Q: What does r2SCAN+rVV10 give for CsLa₂CuTeSe₃ (Cmcm, no. 63)?
A: The calculated direct gap Eg^dir is 1.36 eV and the calculated Eg (with SOC) is 1.31 eV.

Q: What does HSE give for Rb₂ZnSiTe₄ (I4̄2m, no. 121)?
A: The calculated direct gap Eg^dir is 2.01 eV, the calculated Eg (with SOC) is 1.50 eV and the calculated direct gap Eg,dir with spin-orbit coupling included is 1.98 eV.